Simulation summary

LiCa4AlAs4 [P21] / r2SCAN / cell volume: 483.8 Å³ / number of atoms in the cell: 20
Cu3VSe4 [I-42m] / PBEsol / cell volume: 325.2 Å³ / number of atoms in the cell: 16
cadmium mercury zinc sulfide CdHgZnS<sub>3</sub> [Imm2, no. 44] / LDA / cell volume (12 atoms): 268.3 Å³
Heusler DyAg₂In / r2SCAN / cell volume: 333.4 Å³ / number of atoms in the cell: 16 / volume per atom: 20.84 Å³
silver bismuth iodide AgBiI<sub>4</sub> [P2/m, no. 10] / HSE06+D3 / cell volume (Z = 1): 212.1 Å³
indium gallium nitride In<sub>2</sub>GaN<sub>3</sub> [Pm, no. 6] / PBEsol / cell volume (12 atoms): 168.4 Å³
SnSi<sub>2</sub>C<sub>3</sub> [I-4m2, no. 119] / PBE / cell volume: 147.4 Å³ / number of formula units Z: 2 / volume per atom: 12.28 Å³
BaCa3Mg [Pm-3m] / r2SCAN / cell volume (Z = 3): 634.7 Å³
cubic CsPbBr<sub>3</sub> / PBE / cell volume: 216.7 Å³ / number of formula units Z: 1
Fe2Co2Pd4As3P [Fmm2] / PBEsol / cell volume: 633.1 Å³ / number of atoms in the cell: 48 / volume per atom: 13.19 Å³
CsAg<sub>2</sub>Cl<sub>2</sub>I [P2<sub>1</sub>/m, no. 11] / PET-OMat-S (machine-learned potential) / cell volume (Z = 2): 433.6 Å³
lead tin sulfide PbSn<sub>2</sub>S<sub>3</sub> [Immm, no. 71] / LDA / cell volume: 282.4 Å³ / number of atoms in the cell: 12
Na2OsBr6 [Fm-3m] / PBEsol / cell volume: 1012 Å³ / number of formula units Z: 4
lanthanum yttrium aluminum oxide La<sub>2</sub>YAlO<sub>6</sub> [C2/m, no. 12] / LDA / cell volume: 251.0 Å³ / number of formula units Z: 2
PtGe<sub>3</sub>SSe<sub>3</sub> [Cm, no. 8] / PBEsol / cell volume (16 atoms): 353.3 Å³ / volume per atom: 22.08 Å³
yttrium scandium indium sulfide YSc<sub>2</sub>In<sub>3</sub>S<sub>6</sub> [C2/m, no. 12] / PBEsol / cell volume (Z = 2): 540.8 Å³